Ge1 Se2 Sn1 [P-1, triclinic] by PET-OMAD-S (machine-learned potential) => volume 23.8 Å^3/atom
beta-Ni2As2O7 [C2/m] by r2SCAN+U => Ni 3d electron count per atom (filled states) 8.2, DOS-weighted average of E − E_VBM over occupied Ni 3d states -2.19 eV, As 4s electron count per atom (filled states) 0.5, DOS-weighted average of E − E_VBM over occupied As 4s states -8.98 eV, As 4p electron count per atom (filled states) 1.2, DOS-weighted average of E − E_VBM over occupied As 4p states -5.27 eV
S1 Te1 Zn2 [Cm, monoclinic], (11-3) surface plane by r²SCAN => specific surface energy 0.36 J/m²
NbTa2Mo3 intermetallic [Amm2, orthorhombic], lattice fixed to that of NbW2Mo3 by r2SCAN+SOC => density of states N(E) averaged over approximately EF ± 0.2 eV 0.598 states/eV per atom
beta-krypton difluoride, external pressure of 1.5 GPa by r2SCAN+rVV10 (remark: without LO-TO splitting) => top zone-centre optical mode 529 cm-1
rhombohedral YOF [R-3m], S on F's site by HSE (remark: further charges may be stable) => (1−/1+) CTL above the VBM 2.48 eV, (1−/1+) CTL below the CBM 4.16 eV
CaPd2Zn2 intermetallic [I4/mmm, tetragonal] by r²SCAN => nearest-neighbour Zn–Zn distance 2.45 Å, nearest-neighbour Pd–Zn distance 2.50 Å, nearest-neighbour Ca–Zn distance 3.23 Å
LaAu8Ga4 intermetallic [I4/mmm, tetragonal] by r²SCAN => reflectivity for light of wavelength 450 nm 61 %, reflectivity for light of wavelength 550 nm 70 %, reflectivity for light of wavelength 633 nm 75 %, reflectivity for light of wavelength 650 nm 76 %
lead cadmium uranium oxide (Pb2CdUO6) [P2_1/c, monoclinic], mobile holes (h⁺) by HSE06 + SOC => peak τ-scaled power factor σS²/τ at room temperature 11 ×10¹⁰ W/(m K² s), peak τ-scaled power factor σS²/τ at 600 K 22 ×10¹⁰ W/(m K² s), peak τ-scaled power factor σS²/τ at 900 K 25 ×10¹⁰ W/(m K² s)
Al6 As2 P3 Sb1 [P3m1, trigonal] by HLE17 => conduction-band effective mass 0.27 m₀
Ag8 Li2 Mg5 Pb5 S20 [I-4, tetragonal], (001) surface plane by r2SCAN+rVV10 => specific surface energy 0.50 J/m²
A-type yttrium oxide [P-3m1, trigonal], mobile holes (h⁺) by r2SCAN + SOC => peak τ-scaled power factor σS²/τ at room temperature 13 ×10¹⁰ W/(m K² s), peak τ-scaled power factor σS²/τ at 600 K 38 ×10¹⁰ W/(m K² s), peak τ-scaled power factor σS²/τ at 900 K 60 ×10¹⁰ W/(m K² s)
Sr3LaAu4 intermetallic [Im-3m, cubic] by r²SCAN => absorption cross section per unit volume of a small sphere in water from 400 to 700 nm 35 μm²/μm³, absorption cross section per unit volume of a small sphere in water from 700 to 1350 nm 8.2 μm²/μm³
NbMo4SSe9 [Cm], sheet, 1 layer by rVV10 => cleavage energy Ecl 0.51 J/m²
amorphous Si54Ge22Ti16B8 oxide by r2SCAN+rVV10 (remark: a learned potential made the glass; the cells have voids) => harmonic heat capacity at 500 K 0.836 J g⁻¹ K⁻¹, harmonic heat capacity at 600 K 0.886 J g⁻¹ K⁻¹
Ba2HfSe2S2 [I4/mmm] by r2SCAN + SOC (remark: The undoped crystal's own electrons and holes change the coefficient by 10 μV/K or more up to 10¹⁹ per cm³ at 900 K, and the second set's often at heavier doping and lower temperature too. Those values hang on the gap, and on giving electrons and holes the same relaxation time. r2SCAN usually makes a gap too narrow. HSE06 gives these bands a gap of 1.27 eV) => Seebeck coefficient S of the undoped material at 600 K -443 uV/K, Seebeck coefficient S of the undoped material at 900 K -350 uV/K
Ba2 H2 S1 [I4/mmm, tetragonal] by HSE => lowest optical phonon frequency at Γ (imaginary shown as negative) 68.06 cm-1
C3 N4 Zr7 [Cm, monoclinic], neutral C vacancy (site 1 of 3), 42-atom supercell, referenced to the pure elements by HSE (remark: doubtful: it includes the strain energy of another functional's geometry) => ΔEf 1.65 eV
zirconium selenide (Zr3Se) [Pnma, orthorhombic] by r²SCAN => average imaginary part of the interband relative permittivity (800–2500 nm) 38
cesium hexachlorogermanate [Fm-3m, cubic], mobile holes (h⁺) by HSE06 + SOC => peak τ-scaled power factor σS²/τ at room temperature 23 ×10¹⁰ W/(m K² s), peak τ-scaled power factor σS²/τ at 600 K 32 ×10¹⁰ W/(m K² s), peak τ-scaled power factor σS²/τ at 900 K 34 ×10¹⁰ W/(m K² s)
Pbca HfO2(001) on R-3c Al2O3(01-12) by r2SCAN+rVV10 => interface separation energy 3.03 J/m², shortest nearest-neighbor distance across the interface 1.78 Å, interface dipole barrier 1.12 eV
BaPt2Cu intermetallic [R3m, rhombohedral] by r²SCAN => average imaginary part of the interband relative permittivity (800–2500 nm) 15
MoCo2Al intermetallic [P4/mmm, tetragonal] by r²SCAN => lattice parameter a 2.698 Å, cell length c 6.563 Å
Th2PuO6 [P-3m1] by r²SCAN => spacing between the uppermost valence band and the next one of like spin 0.17 eV